CCr2 (R-3m) / PET-OMat-S (machine-learned potential) / unit cell volume (hexagonal axes, Z = 3): 88.21 Å³
HfS4V (P21/m) / PBEsol / conventional cell volume (12 atoms): 209.3 Å³ / volume per atom: 17.44 Å³